Calculated properties

monoclinic Tl3PaV2S6 [C2/m] by r2SCAN meta-GGA -> E_hull 1 meV atom⁻¹, cohesive energy Ec 4.48 eV atom⁻¹, ρ 6.88 g/cm³, energy of formation including the spin-orbit interaction -1.138 eV atom⁻¹
hexagonal Ba3SrRe2O9 [P63/m] by r2SCAN meta-GGA -> E_hull 15 meV atom⁻¹, cohesive energy Ec 5.81 eV atom⁻¹, ρ 7.26 g/cm³, energy of formation including the spin-orbit interaction -2.562 eV atom⁻¹
triclinic As2Se2Cl [P-1] by r2SCAN+rVV10 -> E_hull 63 meV atom⁻¹, cohesive energy Ec 2.84 eV atom⁻¹, ρ 3.91 g/cm³
monoclinic AsP3 [Pm] by r2SCAN+rVV10 -> E_hull 40 meV atom⁻¹, cohesive energy Ec 3.38 eV atom⁻¹, ρ 3.29 g/cm³
C30H24O4P2 [P-1] by r2SCAN+rVV10 -> E_hull 178 meV atom⁻¹, cohesive energy Ec 5.26 eV atom⁻¹, ρ 1.41 g/cm³
orthorhombic NaCrHfO4 [Imma] by r2SCAN+U -> E_hull 102 meV atom⁻¹, ρ 6.10 g/cm³, energy of formation including the spin-orbit interaction -2.867 eV atom⁻¹
monoclinic MnAlPa2O8 [C2/m] by r2SCAN meta-GGA -> E_hull 134 meV atom⁻¹, cohesive energy Ec 6.76 eV atom⁻¹, ρ 7.35 g/cm³, energy of formation including the spin-orbit interaction -3.252 eV atom⁻¹
monoclinic CaNp(PO4)2 [C2] by r2SCAN+U -> E_hull 36 meV atom⁻¹, ρ 5.06 g/cm³
cubic TlCu3Co4O12 [Im-3] by r2SCAN+U (remark: One compound that might be among its lowest competing phases, Cu5Co19O32 (structure by analogy, space group R3m, with 56 atoms in its primitive cell), went uncalculated, so the energy above the hull may be too low) -> E_hull 51 meV atom⁻¹
C10H13ClN4O5S2 [P-1] by r2SCAN+rVV10 -> E_hull 270 meV atom⁻¹, cohesive energy Ec 4.56 eV atom⁻¹, ρ 1.75 g/cm³
orthorhombic Hg3In4Cl4 [Amm2] by r2SCAN+rVV10 -> E_hull 55 meV atom⁻¹, cohesive energy Ec 2.33 eV atom⁻¹, ρ 6.51 g/cm³, energy of formation including the spin-orbit interaction -0.665 eV atom⁻¹
monoclinic Ba2Nb2O7 [C2/m] by r2SCAN meta-GGA -> E_hull 105 meV atom⁻¹, cohesive energy Ec 6.43 eV atom⁻¹, ρ 4.23 g/cm³
tetragonal RaAu2F12 [P-4m2] by r2SCAN+rVV10 -> E_hull 0.0 meV atom⁻¹, cohesive energy Ec 3.04 eV atom⁻¹, ρ 5.41 g/cm³, energy of formation including the spin-orbit interaction -1.747 eV atom⁻¹
NaC3O3N3H3Cl [P63/mmc] by r2SCAN meta-GGA -> E_hull 0.0 meV atom⁻¹, cohesive energy Ec 4.82 eV atom⁻¹, ρ 1.92 g/cm³
MoH2Br8 [C2/m] by r2SCAN+rVV10 -> E_hull 28 meV atom⁻¹, cohesive energy Ec 2.43 eV atom⁻¹, ρ 4.22 g/cm³
rhombohedral Rb8OBr3Cl3 [R-3m] by r2SCAN+rVV10 -> E_hull 27 meV atom⁻¹, cohesive energy Ec 3.11 eV atom⁻¹, ρ 2.97 g/cm³